GLLB-SC run on otavite (CdCO3) in R-3c finished: effective mass of electrons = 0.60 m₀
r2SCAN run on In1 Na1 O2 in R-3m finished: density ρ = 5.70 g/cm³, energy above the lowest-energy combination of other phases = -171 meV/atom, cohesive energy Ec = 4.17 eV/atom
r²SCAN+rVV10 run on ordered TlI0.75Br0.25 in Im-3m finished: atomic volume = 35 A^3/atom
PBEsol run on Zn3CdP8 in C222 finished: mean interatomic distance between zinc and its 4 nearest neighbouring atoms = 2.428 Å
HSE06@PBE run on Cs1 O1 in P6_3/mmc finished: calculated band gap = 3.6 eV
r2SCAN run on LaFeSn in C2/m, no spin finished: density ρ = 7.31 g/cm³, cohesive energy Ec = 4.13 eV/atom, N(EF) = 0.557 per eV per atom
WC run on HfO2 in P42/nmc, +2% biaxial strain in the (110) plane, other dimensions held finished: calculated direct band gap = 4.511 eV; vs experimental value: unstrained HfO2 (phase not stated): smallest direct gap 5.9 eV
r2SCAN run on Al3 Re2 Si1 in C2, spin-restricted finished: density ρ = 9.61 g/cm³, cohesive energy Ec = 5.46 eV/atom, N(EF) = 0.81 per eV per atom
r²SCAN+rVV10 run on Cl6 Hf1 Zr2 in Cm finished: formation energy = -2.0 eV/atom
RPBE run on ordered In0.5Al0.5P0.5As0.5 in Pmm2, -1% biaxial strain parallel to (001) finished: harmonic average of the effective mass of holes over crystal directions = 0.170 m₀, strain energy per atom = 1.532 meV/atom, mean in-plane stress (negative in compression) = -0.967 GPa
PET-OMAD-S (machine-learned potential) run on Ir3Ni in P-6m2 (remark: without LO-TO splitting) finished: maximum zone-center phonon frequency (no LO-TO splitting) = 260 cm^-1
r2SCAN run on Al1 Li4 Mg2 Si1 in R-3m finished: atomic volume = 17 A^3/atom
r2SCAN run on GaAlN2 in P4/mmm, -3% uniaxial strain along [001] finished: strain energy per atom = 8.513 meV/atom, uniaxial stress (tension positive) = -10.60 GPa
PBE run on CaMgF4 in Cmc21, at 16 GPa (remark: doubtful) finished: harmonic average of the effective mass of holes over crystal directions = 3.175 m₀
r²SCAN+rVV10 run on Th3O4S2 in I4/mmm finished: atomic volume = 17 A^3/atom
PET-OMAD-S+D3(BJ) (machine-learned potential) run on In1 S1 in P6_3/mmc, atomically thin sheet, 1 ML finished: cleavage energy Ecl = 0.5 J/m2
PBEsol run on cubic BAs in F-43m, uniaxially strained by +4.5% along [111] finished: Hill-averaged Poisson ratio = 0.120, vL (polycrystal) = 7.451 km/s, aggregate shear-wave velocity VS = 4.895 km/s, Debye temperature ΘD from the average sound velocity = 661.4 K; vs experimental value: unstrained BAs (cubic, F-43m): Poisson's ratio 0.22; unstrained BAs (zincblende, F-43m): Debye temperature 800 K
HSE06 run on Ag1 F6 In1 Na2 in R3 finished: formation energy = -2.5 eV/atom
PBEsol run on Mo1 Ru1 Ti2 in P4/mmm finished: min. optical phonon freq. at Γ (imag. as negative) = 146.5 cm^-1, phonon-limited basal-plane resistivity at 300 K = 9.238 μΩ-cm, c-axis electron-phonon resistivity at 300 K = 10.75 μΩ-cm, electron-phonon coupling constant λ = 0.411, electron MFP at 300 K = 7.868 nm
r²SCAN+rVV10 run on Bi4 Cs2 Hg3 Pb1 in P4mm finished: atomic volume = 35 A^3/atom
PBEsol, quasi-harmonic to first order run on LaRuGeSi2 in I4mm finished: orientationally averaged linear TEC α at T = 300 K (GGA-PBEsol) = 8.9 ×10⁻⁶ K⁻¹, average αL (PBEsol, 300–1000 K) = 9.6 ×10⁻⁶ K⁻¹, PBEsol Grüneisen parameter γ at 300 K = 1.52, (∂P/∂T)_V at 300 K from PBEsol = 3.17 MPa/K
PBE run on Ag2 Gd1 Mg1 in Fm-3m finished: density ρ = 7.47 g/cm³, energy above the lowest-energy combination of other phases = -10 meV/atom, cohesive energy Ec = 2.86 eV/atom, N(EF) = 0.84 per eV per atom
rVV10 run on wurtzite CdTe in P6_3mc finished: harmonic average of the effective mass of holes over crystal directions = 0.106 m₀; vs experimental value: CdTe (zincblende, F-43m): hole mass 0.66 m_e (77 K)
r²SCAN+rVV10 run on As1 Li5 Te1 in P6_3/mmc finished: density ρ = 3.01 g/cm³, energy above the lowest-energy combination of other phases = 23 meV/atom, cohesive energy Ec = 2.90 eV/atom
r2SCAN run on Si4 Ta2 W3 in P2_1/c finished: density ρ = 12.81 g/cm³, cohesive energy Ec = 6.70 eV/atom, N(EF) = 0.623 per eV per atom
r²SCAN+rVV10 run on Fe2 In1 Nb1 in Fm-3m finished: formation energy = 0.0 eV/atom
LDA run on Pt1 Si1 Ti1 in F-43m (remark: doubtful: it includes the strain energy of another functional's geometry) finished: formation energy = -1.0 eV/atom
r²SCAN+rVV10 run on Ni1 Sb2 U1 in P4/nmm finished: largest atom-resolved magnetic moment = 2.35 μ_B, saturation magnetization = 0.00 T, absolute value of the spin polarization at EF = 0.0 %, lowest energy among non-FM spin configurations, referenced to FM = -43 meV per magnetic atom
VASP (PBEsol with hybrid band edges) run on titanium-doped MoTe2 containing 20 mol% MoSe2, with a dopant concentration of 10^18.98 cm⁻³, grown at 760 °C and anion share 0.8 finished: log10 of the solid solubility limit in atoms/cm³ = 19.13, solute supersaturation Δμ = -0.0582 eV
an independent-particle absorption spectrum (r²SCAN, shifted to HSE06's gap) run on Cs2TiBr6 in Fm-3m finished: electronic contribution to the relative permittivity at the independent-particle level = 3.84, Abbe number Vd = 6.9, polarization-dependent absorption edge shift = 0.00 eV, calculated offset of the absorption edge above Eg = 0.17 eV
revPBE run on As1 B2 N1 in P-4m2, uniaxially strained by -3% along [110] finished: atomic volume = 10 A^3/atom
HSE06 run on F6 Ir1 Na3 in R-3 finished: calculated band gap = 4.8 eV